Calculated properties

optB88-vdW gives Cs₂PbCl₂IBr (#42) a volume of the conventional unit cell of 1149 Å³ and a number of atoms in the cell of 28. mBEEF gives SrSiN₂ (#122) a volume of the conventional unit cell of 211.2 Å³ and a number of formula units Z of 4.